{"compound": "Ag3Cu5O4", "space_group": "Cm", "method": "DFT (PBEsol)", "conventional cell volume [Å³]": 338.4, "number of formula units Z": 2, "volume per atom [Å³]": 14.10}
{"compound": "Ca₂Fe₂O₅", "space_group": "Ima2", "method": "DFT (r2SCAN)", "unit cell volume (36 atoms) [Å³]": 443.9}
{"compound": "Mn₂Fe₃Ni₇", "space_group": "Fmmm", "method": "PET-OMat-S (machine-learned potential)", "unit cell volume [Å³]": 544.9, "number of atoms in the cell": 48}
{"compound": "Co₂Ni₄Al₉", "space_group": "R3", "method": "PET-OMat-S (machine-learned potential)", "volume of the conventional unit cell (hexagonal axes) [Å³]": 619.3, "number of atoms in the cell": 45}
{"compound": "Ti₅OsSb", "space_group": "R3m", "method": "DFT (r2SCAN)", "cell volume V (hexagonal axes) [Å³]": 350.7, "number of formula units Z": 3}
{"compound": "Tl4SbBi3", "space_group": "P-43m", "method": "HSE12s", "unit-cell volume (8 atoms) [Å³]": 317.9}
{"compound": "Cu4GeO4", "space_group": "P42/nmc", "method": "r²SCAN+U", "cell volume (18 atoms) [Å³]": 291.8, "volume per atom [Å³]": 16.21}
{"compound": "Ba₃MoO₆", "space_group": "P2₁/c", "method": "r²SCANh", "conventional cell volume (Z = 2) [Å³]": 335.4}